Simulation summary

At the r2SCAN+rVV10 level, CuAl3P2Se2 in P-4m2 shows an elongation of the equilibrium morphology of 1, a fraction of the Wulff shape covered by the predominant {hkl} family of 42 % and a degree of sphericity of the equilibrium crystal habit of 0.84.